Simulation summary

Task: estimate the r2SCAN+rVV10 and r2SCAN result for BaAg2SnSe2S2 [C2].
Answer: elastic constant C46 -0.8 GPa

Q: What does DFT-r2SCAN give for bcc iron [Im3̄m]?
A: The elastic constant C11 is 222 GPa, the elastic constant C12 is 150 GPa and the elastic constant C44 is 101 GPa.
When it is measured, the C11 is 233 GPa (bcc, single crystal, 298 K), the C12 is 141 GPa (α, bcc, single crystal, 298 K) and the C44 is 116 GPa (bcc, 250 K).

Q: What does r2SCAN+U give for Ca₂CoZrO₆ [P2₁/c]?
A: The elastic constant C11 is 287 GPa, the elastic constant C12 is 140 GPa, the elastic constant C13 is 109 GPa, the elastic constant C22 is 287 GPa, the elastic constant C23 is 109 GPa and the elastic constant C33 is 319 GPa.

Q: What does DFT-r2SCAN give for CaTa₄O₁₁ [P6₃22]?
A: The elastic constant C11 is 242 GPa, the elastic constant C12 is 196 GPa, the elastic constant C13 is 111 GPa, the elastic constant C33 is 385 GPa and the elastic constant C44 is 90.9 GPa.

Q: What does r2SCAN+rVV10 and r2SCAN give for MgHg2Se3 [Imm2]?
A: The elastic constant C44 is 20.7 GPa, the elastic constant C55 is 20.9 GPa and the elastic constant C66 is 7.6 GPa.

Task: estimate the r2SCAN+rVV10 result for MgHg₂S₃ [Imm2].
Answer: elastic constant C44 23.2 GPa, elastic constant C55 23.1 GPa and elastic constant C66 8.5 GPa

Q: What does r2SCAN+rVV10 give for NbTeI₃ [P2/c]?
A: The elastic constant C11 is 30.3 GPa, the elastic constant C12 is 6.1 GPa, the elastic constant C13 is 6.9 GPa, the elastic constant C22 is 30.1 GPa, the elastic constant C23 is 6.9 GPa and the elastic constant C33 is 54.4 GPa.

Task: estimate the r2SCAN+rVV10 result for CCPS [P2₁/c].
Answer: elastic constant C44 9.2 GPa, elastic constant C55 8.8 GPa, elastic constant C66 45.3 GPa, elastic constant C15 0.2 GPa, elastic constant C25 -1.1 GPa and elastic constant C35 -0.6 GPa